Calculations on Au2Al(001) surface [Pnma] (slab thickness = 8.9 Å) with MS-B86bl (remark: doubtful: it includes the strain energy of another functional's geometry) yield a surface formation energy of 1.21 J m-2.